formula & symmetry & functional & remark & result \\
\hline
LaMgNi$_{2}$Ga$_{2}$ & P$\bar{3}$m1 & DFT (r2SCAN) & - & cell volume (Z = 1) 108.0 Å³ \\
Ba2Zr2N5 & P4/mmm & SG4 & - & unit cell volume 154.0 Å³; number of atoms in the cell 9 \\
Mg2CoWO6 & R3 & r2SCAN+U & - & volume of the unit cell (hexagonal axes, Z = 3) 317.7 Å³; volume per atom 10.59 Å³ \\
ZnGaAsTe & Pmn21 & r2SCAN+rVV10 & - & unit cell volume 201.2 Å³; number of atoms in the cell 8 \\
Sc$_{2}$SbTe$_{2}$ & R$\bar{3}$m & r2SCAN+rVV10 & - & unit cell volume (hexagonal axes) 436.8 Å³; number of formula units Z 3 \\
SrLaCuSe$_{3}$ & Pnma & r2SCAN+rVV10 & - & unit cell volume 595.9 Å³; number of formula units Z 4; volume per atom 24.83 Å³ \\
rhombohedral Sb & R-3m & r2SCAN+D4 & - & volume of the conventional unit cell (hexagonal axes, 6 atoms) 184.5 Å³ \\
Ag2TeSe & Cm & r2SCAN+rVV10 & - & cell volume 211.4 Å³; number of atoms in the cell 8 \\
LaPd$_{3}$Si & Imma & DFT (r2SCAN) & - & unit cell volume (Z = 4) 392.2 Å³ \\
VW$_{2}$NbO$_{8}$ & Pmmm & DFT-PBEsol & doubtful & volume of the unit cell (Z = 1) 130.4 Å³ \\
Ni$_{5}$CuIn$_{9}$ & P31m & hybrid DFT (HSE06) & - & unit cell volume 267.5 Å³; number of formula units Z 1; volume per atom 17.84 Å³ \\
CdInSbSe & R3m & r2SCAN+rVV10 & - & conventional cell volume (hexagonal axes) 380.6 Å³; number of atoms in the cell 12 \\
tetragonal pentavanadium trisilicide & - & B3LYP & - & cell volume 416.3 Å³; number of atoms in the cell 32 \\
Ag$_{2}$CuCoO$_{4}$ & P2/m & r2SCAN+U & - & cell volume V (8 atoms) 90.16 Å³ \\
AuCr$_{2}$SbO$_{4}$ & P3 & r2SCAN+U+rVV10 & - & unit-cell volume 978.5 Å³; number of formula units Z 9 \\
CaY2Au2ZnIn3 & Imm2 & N12 & - & unit cell volume 803.3 Å³; number of formula units Z 4 \\
SrPb$_{2}$HgF$_{8}$ & Pmmm & DFT (r2SCAN) & - & unit-cell volume 194.3 Å³; number of formula units Z 1 \\
VPt & P2$_{1}$/m & DFT (r2SCAN) & - & volume of the unit cell (4 atoms) 56.07 Å³ \\
IrNiGeSi & Pmc2$_{1}$ & SevenNet-0 (machine-learned potential) & doubtful: it relaxed to a cell whose proportions differ from the given one's by over 8% & unit cell volume 110.7 Å³; number of formula units Z 2 \\
Co3PtCu & R3m & DFT-PBEsol & - & unit cell volume (hexagonal axes) 177.5 Å³; number of formula units Z 3 \\
Cd$_{6}$Ti$_{6}$TeO$_{20}$ & P1 & DFT (r2SCAN) & - & volume of the unit cell (33 atoms) 397.7 Å³ \\
YNiSi$_{2}$ & R$\bar{3}$m & DFT (r2SCAN) & - & volume of the unit cell (hexagonal axes) 197.2 Å³; number of formula units Z 3 \\
ZrSSe & Pnma & DFT-PBEsol & - & cell volume 251.2 Å³; number of atoms in the cell 12 \\
SnGe7 & Amm2 & DFT (r2SCAN) & - & cell volume V 390.4 Å³; number of formula units Z 2 \\